- Ti2VPt9 (P4/mmm): r²SCAN + SOC orbital moments (spins along a, V) 0.009 μB
- MgZrN2 (R-3m), Zr on Mg's site: DFT-HSE06 transition level above valence band (+2/+1) 2.03 eV, transition level below conduction band (+2/+1) 0.01 eV, transition level above valence band (+1/0) 2.04 eV, transition level below conduction band (+1/0) 0.00 eV
- Sn5SeS4 (C2/m), holes: r²SCAN + SOC (remark: The undoped crystal's own electrons and holes change the coefficient by 10 μV/K or more up to 10¹⁹ per cm³ at 300 K, up to 10²⁰ at 600 K and up to 10²⁰ at 900 K, and the second set's often at heavier doping and lower temperature too. Those values, of which some even have their sign reversed, hang on the gap, and on giving electrons and holes the same relaxation time. r2SCAN usually makes a gap too narrow. HSE06 gives these bands a gap of 0.13 eV) highest power factor over relaxation time (with a coefficient of at least 100 microvolt per K, 600 K) 36 ×10¹⁰ W/(m K² s), highest power factor over relaxation time (with a coefficient of at least 100 microvolt per K, 900 K) 84 ×10¹⁰ W/(m K² s)
- Y6PtZn5 (Cmmm): DFT-r2SCAN unscreened plasma energy of free electrons 3.25 eV, least unscreened plasma energy over polarisations 2.90 eV, lowest plasmon 12.46 eV, sunlight absorbed by an opaque piece 46 %, daylight through a 10 nm film 30 %, width of hyperbolic range 0.00 eV
- cubic FrVN2 (Fd-3m, No. 227): DFT-r2SCAN mean Bader basin volume (Fr) 32.1 Å³, mean Bader basin volume (V) 8.1 Å³, mean Bader basin volume (N) 16.6 Å³
- hexagonal PrCuPb (P6_3/mmc, No. 194), hole transport: DFT-HSE06 Seebeck coefficient at 300 K (doping 1e+18 per cm³) -5 μV/K, Seebeck coefficient at 300 K (doping 1e+19 per cm³) -5 μV/K, Seebeck coefficient at 300 K (doping 1e+20 per cm³) -5 μV/K, Seebeck coefficient at 300 K (doping 1e+21 per cm³) -6 μV/K
- euclase (BeAlSiO4(OH)), hole transport: HSE06 + SOC Seebeck coefficient at 900 K (doping 1e+18 per cm³) 810 μV/K, Seebeck coefficient at 900 K (doping 1e+19 per cm³) 612 μV/K, Seebeck coefficient at 900 K (doping 1e+20 per cm³) 413 μV/K, Seebeck coefficient at 900 K (doping 1e+21 per cm³) 214 μV/K
- rhombohedral NaLi6BiO6 (R-3m, No. 166): DFT-r2SCAN quadrupole coupling size (Li) 0.181 MHz, highest NQR line (Li) 0.091 MHz, field gradient Vzz (Bi) 11.5 ×10²¹ V/m², field gradient's asymmetry (Bi) 0.00, quadrupole coupling size (Bi) 117 MHz, highest NQR line (Bi) 19.5 MHz
- orthorhombic Sc2Si3 (Fdd2, No. 43): DFT-r2SCAN resistivity times mean free path along worst axis 35.5 ×10⁻¹⁶ Ω m²
- orthorhombic Ca3ZnSi2 (Pnma, No. 62): DFT-r2SCAN mean Bader basin volume (Ca) 15.8 Å³, mean Bader basin volume (Zn) 22.1 Å³, mean Bader basin volume (Si) 40.1 Å³
- Ti2PtCuAl2 (P-6m2), (11-20) surface, 4.3 Å film: DFT-HSE06 calculated band gap 0.00 eV
- monoclinic Ca8GaGe2 (C2/m, No. 12): DFT-r2SCAN elastic constant (C44) 25.3 GPa, elastic constant (C55) 13.6 GPa, elastic constant (C66) 27.3 GPa, elastic constant (C15) -5.1 GPa, elastic constant (C25) -3.9 GPa, elastic constant (C35) -0.8 GPa
- cubic HfRh3 (Pm-3m, No. 221): MS2 energy of formation -0.78 eV per atom
- tetragonal ScIr4B4 (P4_2/nmc, No. 137): DFT-r2SCAN nearest neighbours (B–B) 1.85 Å, nearest neighbours (Ir–B) 2.19 Å, nearest neighbours (Sc–Ir) 2.89 Å
- bcc Nb(110) on a cubic KTaO3(110) substrate: r²SCAN+rVV10 with HSE06 band edges (remark: this method failed a lab check: a barrier's change between two metals on one substrate) electron barrier -0.165 eV, hole barrier 3.60 eV
- orthorhombic Y3Pt3InSn2 (Amm2, No. 38): DFT-r2SCAN states at the Fermi level 0.35 per eV per atom
- monoclinic HfTa3N6 (P2_1/m, No. 11): DFT-r2SCAN elastic constant (C44) 159 GPa, elastic constant (C55) 148 GPa, elastic constant (C66) 108 GPa, elastic constant (C15) 24.0 GPa, elastic constant (C25) -9.2 GPa, elastic constant (C35) 7.7 GPa
- monoclinic HgZnF5 (C2/c, No. 15): DFT-r2SCAN states at the Fermi level 0.36 per eV per atom
- monoclinic BaAuGa11 (C2/m, No. 12): DFT-r2SCAN reflectance (450 nm) 80 %, reflectance (550 nm) 80 %, reflectance (633 nm) 80 %, reflectance (650 nm) 80 %
- tetragonal MnCo2Ga3 (P4/mmm, No. 123), double counting: fixed, kelvin: 600: r²SCAN+DMFT at 600 K with a fixed double counting, paramagnetic paramagnet's gap by DMFT 0.0 eV, paramagnet's largest lasting local moment along one axis by DMFT 2.76 μB, largest instantaneous local moment along one axis by DMFT 3.13 μB
- orthorhombic Mg2MnNi2 (Immm, No. 71): DFT-r2SCAN reflectance (450 nm) 51 %, reflectance (550 nm) 57 %, reflectance (633 nm) 61 %, reflectance (650 nm) 62 %
- C17H13F4NOS (P-1): r²SCAN+rVV10 electron density of states mass 7.0 m_e, effective density of conduction states at 300 K 4.7e+20 per cm³, distance to the next conduction band 0.01 eV, hole mass 6.0 m_e, hole density of states mass 6.6 m_e, effective density of valence states at 300 K 4.2e+20 per cm³
- Ba5Mg4Ga (P4/mmm): DFT-r2SCAN electrons per atom (filled shells, Ba 5p) 6.0, band centre from the Fermi level (filled shells, Ba 5p) -14.20 eV, electrons per atom (filled shells, Ga 4s) 1.8, band centre from the Fermi level (filled shells, Ga 4s) -5.53 eV, electrons per atom (filled shells, Ga 4p) 2.8, band centre from the Fermi level (filled shells, Ga 4p) -0.89 eV
- tetragonal ScZrPd14 (P4/mmm, No. 123): DFT-r2SCAN states at the Fermi level per eV per atom of its element (Sc 3d) 0.27, states at the Fermi level per eV per atom of its element (Zr 4d) 0.35, states at the Fermi level per eV per atom of its element (Pd 4d) 0.80
- triclinic CaFeP2O7 (P-1, No. 2): r²SCAN+U and HSE06 static permittivity 9.3
- AgSnInSe3 (Cmcm): PET-MAD-S 1.6+D3(BJ) (machine-learned potential) bulk modulus 39 GPa
- monoclinic ordered Al0.5In0.5As0.25Sb0.75 (C2, No. 5): EV93 mean electron mass 0.07 electron masses
- Ni3CdN (Pm-3m): DFT-r2SCAN elastic constant (C11) 322 GPa, elastic constant (C12) 144 GPa, elastic constant (C44) 65.4 GPa
- monoclinic InGa2Sb3 (Cc, No. 9), 600 K: r²SCAN+rVV10 frequency below which heat is carried (50%) 28 cm-1, frequency below which heat is carried (90%) 81 cm-1
- monoclinic Sr4CuO2(O2)3 (Cc, No. 9): r²SCAN+U+rVV10 volume 14.0 Å³ per atom
- amorphous Al2O3, S on O's site: DFT-HSE06 (remark: this method failed its lab check; a learned potential made the glass; the carrier often lies away from the defect; often metastable) standard deviation over sites of the transition level above valence band (0/-1) 0.40 eV
- SrAg3Al (Cmcm): DFT-r2SCAN (remark: elastically unstable) elastic constant (C44) -3.8 GPa, elastic constant (C55) 23.7 GPa, elastic constant (C66) 31.2 GPa